r²SCAN gives RaAmO3 [R-3c] a distance to the next valence band of its spin of 0.00 eV.